DFT results

monoclinic La$_3$Si$_2$O$_7$Cl$_3$ [P2$_1$, No. 4] was studied in r2SCAN shifted to the HSE06 gap, where its refractive index at long wavelengths equals 1.82, its electronic permittivity equals 3.30, its refractive index at 589 nm equals 1.84, its birefringence at long wavelengths equals 0.017, its birefringence at 589 nm equals 0.018 and its Abbe number equals 55. Within r2SCAN shifted to the HSE06 gap, rhombohedral PrZr$_3$F$_{15}$ [R3m, No. 160] is found to have a refractive index at long wavelengths of 1.53, an electronic permittivity of 2.34, a refractive index at 589 nm of 1.54, a birefringence at long wavelengths of 0.014, a birefringence at 589 nm of 0.014 and a Abbe number of 76. Within r2SCAN shifted to the HSE06 gap+SOC, triclinic PbZnSn$_2$Cl$_8$ [P$\bar{1}$, No. 2] is found to have a refractive index at long wavelengths of 2.16, an electronic permittivity of 4.65, a refractive index at 589 nm of 2.26, a birefringence at long wavelengths of 0.138, a birefringence at 589 nm of 0.176 and a Abbe number of 14. YWO4Br [C2/m] was studied in r2SCAN shifted to the HSE06 gap, where its refractive index at long wavelengths equals 1.95, its electronic permittivity equals 3.79, its refractive index at 589 nm equals 1.99, its birefringence at long wavelengths equals 0.122, its birefringence at 589 nm equals 0.135 and its Abbe number equals 31. Within r2SCAN shifted to the HSE06 gap, tetragonal Ra$_2$PbO$_4$ [I4/mmm, No. 139] is found to have a refractive index at long wavelengths of 2.13, an electronic permittivity of 4.52, a refractive index at 589 nm of 2.23, a birefringence at long wavelengths of 0.084, a birefringence at 589 nm of 0.113 and an onset of direct absorption at 1 per μm of 2.83 eV. triclinic C$_{11}$H$_{13}$N$_2$O$_2$PS [P$\bar{1}$, No. 2] was studied in r2SCAN+rVV10 shifted to the HSE06 gap, where its refractive index at long wavelengths equals 1.78, its electronic permittivity equals 3.16, its refractive index at 589 nm equals 1.83, its birefringence at long wavelengths equals 0.219, its birefringence at 589 nm equals 0.255 and its Abbe number equals 22. Within r2SCAN+U shifted to the HSE06 gap, ZnFeSnO4 [P4122] is found to have a refractive index at long wavelengths of 2.00, an electronic permittivity of 4.01, a refractive index at 589 nm of 2.07, a birefringence at long wavelengths of 0.006, a birefringence at 589 nm of 0.008 and an onset of direct absorption at 1 per μm of 2.93 eV. Within r2SCAN+rVV10 shifted to the HSE06 gap, monoclinic FrSb$_2$ [C2/m, No. 12] is found to have a refractive index at long wavelengths of 2.93, an electronic permittivity of 8.61, a refractive index at 589 nm of 3.87, a birefringence at long wavelengths of 0.554, a birefringence at 589 nm of 1.602 and an onset of direct absorption at 1 per μm of 1.40 eV. Within r2SCAN+rVV10 shifted to the HSE06 gap, orthorhombic C$_2$H$_5$O$_5$P [P2$_1$2$_1$2$_1$, No. 19] is found to have a refractive index at long wavelengths of 1.60, an electronic permittivity of 2.55, a refractive index at 589 nm of 1.61, a birefringence at long wavelengths of 0.136, a birefringence at 589 nm of 0.141 and a Abbe number of 72. Within r2SCAN+rVV10 shifted to the HSE06 gap, monoclinic CaY$_2$Te$_2$Se$_2$ [P2/m, No. 10] is found to have a refractive index at long wavelengths of 2.58, an electronic permittivity of 6.66, a refractive index at 589 nm of 2.89, a birefringence at long wavelengths of 0.086, a birefringence at 589 nm of 0.163 and an onset of direct absorption at 1 per μm of 2.08 eV. Within r2SCAN+rVV10 shifted to the HSE06 gap, rhombohedral KLi$_2$BiCl$_6$ [R$\bar{3}$, No. 148] is found to have a refractive index at long wavelengths of 1.78, an electronic permittivity of 3.18, a refractive index at 589 nm of 1.83, a birefringence at long wavelengths of 0.047, a birefringence at 589 nm of 0.053 and a Abbe number of 24. Within r2SCAN shifted to the HSE06 gap, monoclinic Na$_3$BS$_3$ [C2/c, No. 15] is found to have a refractive index at long wavelengths of 1.92, an electronic permittivity of 3.69, a refractive index at 589 nm of 1.98, a birefringence at long wavelengths of 0.193, a birefringence at 589 nm of 0.223 and a Abbe number of 20.